Within GGA-PBEsol, a neutral Ga vacancy (site 2 of 5) in InGa$_{5}$N$_{5}$Sb in P3m1 (36-atom host supercell, chemical potentials taken from the elemental phases) is found to have a defect formation energy of 1.21 eV. A neutral N interstitial in Pd$_{9}$Au$_{2}$Zn in P4/mmm (24-atom host supercell, chemical potentials taken from the elemental phases) was studied in SevenNet-l3i5 (machine-learned potential), where its defect formation energy equals 1.50 eV. A neutral Sc vacancy in Li$_{2}$ScMnSe$_{4}$ in P2/m (32-atom host supercell, chemical potentials taken from the elemental phases) was studied in r²SCAN, where its defect formation energy equals 7.17 eV. Within MACE-MPA-0 (machine-learned potential), a neutral Sb vacancy in La$_{5}$Si$_{2}$Sb in Fmmm (32-atom host supercell, chemical potentials taken from the elemental phases) is found to have a defect formation energy of 3.47 eV. A neutral P vacancy in V4CP2 in P-62m (site 1b at 0 0 0.5, P-rich) was studied in r²SCAN, where its defect formation energy equals 1.90 eV. A neutral native La interstitial in Ca$_{6}$LaTe$_{8}$ in I4/mmm (30-atom host supercell, chemical potentials taken from the elemental phases) was studied in PET-OMat-S (machine-learned potential), where its defect formation energy equals -4.44 eV. Within GGA-PBEsol, a neutral Ni-on-Sn antisite in ZrPdNiSn in F-43m (32-atom cell, from the pure elements) is found to have a defect formation energy of 1.30 eV. Within r²SCAN, a neutral native Al interstitial in AgGaAl$_{5}$ in P4/mmm (28-atom host supercell, chemical potentials taken from the elemental phases) is found to have a defect formation energy of -0.14 eV. Within r²SCAN, a neutral vanadium vacancy in V$_{2}$ZnN in P6$_{3}$/mmc (32-atom host supercell, chemical potentials taken from the elemental phases) is found to have a defect formation energy of 2.07 eV. Within r²SCAN, a neutral Xe interstitial in BaMg$_{2}$As$_{2}$O$_{8}$ in R$\bar{3}$ (52-atom host supercell, chemical potentials taken from the elemental phases) is found to have a defect formation energy of 6.14 eV. A neutral Mo-on-Nb antisite in Nb3Mo3PtAl in R3 (32-atom cell, from the pure elements) was studied in r²SCAN, where its defect formation energy equals 0.26 eV. Within r²SCAN, a neutral Sr vacancy in Sr4Hf3ZrO12 in P-1 (site 2i at 0.49 0.97 0.25, Sr-rich) is found to have a defect formation energy of 9.81 eV.